* WSe2 (C2/m): r²SCAN+rVV10 CIELAB lightness L* 63, redness (a*) 2, yellowness (b*) -3, colour coordinate C* (CIELAB) 3
* hexagonal ScIn2Ga3O9 (P6_3cm): r2SCAN net magnetization 0.00 Bohr magnetons per atom
* α-Al2O3 (R-3c), pair made of a carbon dopant on an aluminum site and a carbon dopant on an oxygen site: r2SCAN (remark: a level of C_Al–C_O may be missing) metastable (+2/+3) defect level above the top of the valence band 2.45 eV, metastable (+1/+2) defect level above the top of the valence band 1.97 eV, metastable (0/+1) defect level above the top of the valence band 1.92 eV, metastable (-2/-1) defect level above the top of the valence band 5.38 eV, metastable (-3/-2) defect level above the top of the valence band 4.34 eV
* monoclinic Ti3CTe3 (P2_1/m): r²SCAN+rVV10 D(E_F) 0.37 per eV per atom
* natrite (Na2CO3), free carriers (electrons): r²SCAN + SOC thermoelectric power (TEP) at 300 K with doping of 1e+18 per cubic centimetre -431 uV/K, thermoelectric power (TEP) at 300 K with doping of 1e+19 per cubic centimetre -238 uV/K, thermoelectric power (TEP) at 300 K with doping of 1e+20 per cubic centimetre -82 uV/K
* tetragonal CaV4O9 (P4/n), at 600 K: r²SCAN+U lattice thermal conductivity along the a axis within a single 100 nm grain 4.2 W/mK, lattice thermal conductivity along the b axis within a single 100 nm grain 4.2 W/mK, single-grain lattice thermal conductivity κ_l (c axis, 100 nm grain) 1.9 W/mK
* monoclinic Na4AuPu3S8 (C2/m): r2SCAN heat of formation -1.56 eV per atom
* Ba2PtAu3Ga4 (P-4m2): r2SCAN minimum gold–gallium bond distance d_min 2.60 Å, minimum platinum–gallium bond distance d_min 2.60 Å, minimum barium–platinum bond distance d_min 3.48 Å
* trigonal SrMn2As2 (P-3m1): r²SCAN0 (remark: in its own antiferromagnetic order) net magnetization 0.00 Bohr magnetons per atom
* NiSnF4 (C2/c): r²SCAN+U net magnetization 0.00 Bohr magnetons per atom
* 1L-MoS2 in contact with Ag(111): r²SCAN+rVV10 unrelaxed work of separation W_sep 0.724 J/m², interface distance d 2.666 Å, work function Φ of the contact 4.542 eV, change in vacuum level upon adsorption of the 2D material 0.009 eV
* trigonal Ag2CuAl3 (P3m1): optB88-vdW DOS near E_F (about ±0.2 eV) 0.305 states/eV per atom